Compound; Space group; Theory; Remark; Result
Mg4Sc4ZnCu; Cmmm; LDA; doubtful: it relaxed to a cell whose proportions differ from the given one's by over 8%; "cell volume V (20 atoms) 391.8 Å³; volume per atom 19.59 Å³"
Pt4AgTi3Cu2; Pmmm; r2SCAN; -; cell volume V (10 atoms) 148.4 Å³
InB7N8; Amm2; rev-vdW-DF2; -; "cell volume V 319.7 Å³; number of formula units Z 2; volume per atom 9.991 Å³"
Ga2CO; P-4m2; r2SCAN; -; cell volume V (4 atoms) 48.60 Å³
Ta2WMoN4; P3m1; PBEsol; -; "cell volume V 81.92 Å³; number of formula units Z 1"
Ag2Pt3Cu3; R-3m; BEEF-vdW; -; cell volume V (hexagonal axes, 24 atoms) 367.7 Å³
Y2ScGaN4; Pmmm; r2SCAN; -; "cell volume V 102.8 Å³; number of atoms in the cell 8"
BeSiSb2; I-42d; HSE06; -; "cell volume V (Z = 4) 389.1 Å³; volume per atom 24.32 Å³"
CsScCdCl6; P312; PET-OMat-S (machine-learned potential); -; cell volume V (9 atoms) 311.7 Å³
Pd3Zn; Pm-3m; mBEEF; -; "cell volume V (4 atoms) 57.55 Å³; volume per atom 14.39 Å³"
BaS3; Aea2; PBEsol; -; "cell volume V 436.7 Å³; number of formula units Z 4"
KLaAl2Ge2; Pmm2; PBE; -; "cell volume V 153.2 Å³; number of formula units Z 1"
LaPdP; P63/mmc; r2SCAN; -; cell volume V (6 atoms) 126.8 Å³
Pt2CoPdNi4Si4; Amm2; PET-OMAD-S (machine-learned potential); -; "cell volume V 289.7 Å³; number of formula units Z 2; volume per atom 12.07 Å³"
Mg2LuNbO6; R3; r2SCAN; -; "cell volume V (hexagonal axes) 342.6 Å³; number of formula units Z 3"
LaAl3; Pmmn; optB86b-vdW; -; "cell volume V 175.5 Å³; number of formula units Z 2"
scheelite-type ZrSiO4; -; r2SCAN; -; "cell volume V 236.7 Å³; number of atoms in the cell 24"
Ca3LaSb3; R3c; r2SCAN+rVV10; -; "cell volume V (hexagonal axes) 1302 Å³; number of formula units Z 6"
Cs2AgBiI4Br2; I4/mmm; PBE+D3(BJ); -; cell volume V (Z = 2) 836.7 Å³
LiLaSi2S6; P1; r2SCAN; -; cell volume V (10 atoms) 227.8 Å³
MoW5Ru2C2N2; C2; SOGGA; -; cell volume V (24 atoms) 284.5 Å³
Ca7V4O17; R-3m; r2SCAN; -; cell volume V (hexagonal axes, Z = 3) 1186 Å³
AuCoS2; R-3m; LDA; -; "cell volume V (hexagonal axes) 190.8 Å³; number of formula units Z 3; volume per atom 15.90 Å³"
Cu2Au2Ag; C2/c; r2SCAN; -; "cell volume V 303.4 Å³; number of formula units Z 4"
Li3Te4VO12; P1; PBE; -; "cell volume V 287.1 Å³; number of atoms in the cell 20"
CaZn2F6; P-31m; r2SCAN+rVV10; -; cell volume V (Z = 1) 115.0 Å³
Cd2Be3S2Te3; R3m; PET-OMAD-S+D3(BJ) (machine-learned potential); -; "cell volume V (hexagonal axes) 668.3 Å³; number of atoms in the cell 30"
InGa3Al2N6; R3; PET-OMat-S (machine-learned potential); -; "cell volume V (hexagonal axes, Z = 3) 431.5 Å³; volume per atom 11.99 Å³"
MnSbF4; I41/amd; r2SCAN+U; -; cell volume V (24 atoms) 381.8 Å³
IrNi2Si6; I4/mmm; r2SCAN+rVV10; -; "cell volume V 245.7 Å³; number of formula units Z 2"
Ti3Pt2NiSi3; Cm; r2SCAN; -; "cell volume V 576.2 Å³; number of formula units Z 4"
AlCu; P4/mmm; PET-OMat-S (machine-learned potential); -; "cell volume V 26.68 Å³; number of formula units Z 1"